Computed values

When rhombohedral RbIO3(11-20)/cubic C(110) is calculated with r2SCAN+rVV10, the shortest distance across is 1.40 Å.